formula, symmetry, theory, result
Ni15Al4As, "P4/mmm, #123", DFT-r2SCAN, magnetic moment 0.00 μB per atom
MgZn2O3, "Imm2, #44", r2SCAN shifted to the HSE06 gap, refractive index at long wavelengths 1.83; electronic permittivity 3.35; refractive index at 589 nm 1.88; birefringence at long wavelengths 0.008; birefringence at 589 nm 0.012; Abbe number 20
C25H27N3O4, P1, r2SCAN+rVV10, gap slope with pressure -90.8 meV/GPa; calculated gap slope with log volume 0.99 eV; calculated least direct gap slope with log volume 0.99 eV; hydrostatic bulk modulus 10.9 GPa
Ge3TeSe8, "R-3m, #166", rVV10, density of states within about 0.4 eV of the Fermi level 0.474 states/eV per atom; shear modulus (Hill average) 15.11 GPa; Young's modulus (Hill average) 39.65 GPa; elastic constant C11 89.42 GPa; elastic constant C12 36.07 GPa; elastic constant C13 20.00 GPa
BaSrCuGe, "R3m, #160", r2SCAN+rVV10, shear modulus 8.7 GPa; Young's modulus 22.9 GPa; Poisson ratio 0.31; density 4.33 g/cm³; hydrostatic bulk modulus 20.1 GPa; universal anisotropy index 11
Ca2La4Sb3N2, I4/mmm, r2SCAN+rVV10, "electrons per atom (filled shells, Sb 5p) 4.1; band centre from the Fermi level (filled shells, Sb 5p) -2.18 eV; electrons per atom (filled shells, N 2p) 4.1; band centre from the Fermi level (filled shells, N 2p) -2.66 eV"
In2AuBi3, "Cm, #8", PET-OMAD-S (machine-learned potential), volume 27.6 Å³ per atom
ScHf2Ti3, "P-62m, #189", DFT-r2SCAN, mean Bader basin volume (Sc) 12.6 Å³; mean Bader basin volume (Hf) 26.7 Å³; mean Bader basin volume (Ti) 17.9 Å³